Cd3AsSb (space group Pm-3m)
functional: DFT-PBEsol
unit cell volume (5 atoms): 135.3 Å³

La₂Sc₂Sn₂N (space group No. 139)
functional: DFT-HSE06
unit-cell volume: 341.6 Å³
number of formula units Z: 2
volume per atom: 24.40 Å³

GeCPb₆ (space group No. 35)
functional: DFT-PBEsol
cell volume V: 541.4 Å³
number of atoms in the cell: 16

Ba₂ZrTiO₆ (space group No. 38)
functional: PET-OMat-S (machine-learned potential)
unit cell volume (20 atoms): 289.8 Å³

CuFeAlO₄ (space group No. 20)
functional: r²SCAN+U
cell volume (56 atoms): 563.4 Å³
volume per atom: 10.06 Å³

ZrAl (space group No. 166)
functional: DFT-r2SCAN
volume of the unit cell (hexagonal axes): 1145 Å³
number of formula units Z: 30
volume per atom: 19.09 Å³

Pb₂ZrTiO₆ (space group No. 99)
functional: DFT (LDA)
unit cell volume (10 atoms): 130.1 Å³

ThNH (space group No. 166)
functional: DFT-r2SCAN
volume of the conventional unit cell (hexagonal axes): 274.3 Å³
number of atoms in the cell: 18
volume per atom: 15.24 Å³